First-principles data

PBE+U gives Na2Ti7Cr2O19 (C2/m) a unit cell volume (Z = 2) of 710.4 Å³ and a volume per atom of 11.84 Å³. SevenNet-0 (machine-learned potential) predicts that LiOsBi2O6 (R3) has a unit cell volume (hexagonal axes, 30 atoms) of 396.6 Å³. r2SCAN predicts that Sc$_8$Cd$_3$Ag (C2/m, No. 12) has a unit cell volume (Z = 2) of 546.2 Å³. MACE-MPA-0 (machine-learned potential) gives NaAgSe (Cmme) (remark: doubtful: it relaxed to a cell whose proportions differ from the given one's by over 8%) a unit cell volume (Z = 4) of 339.4 Å³.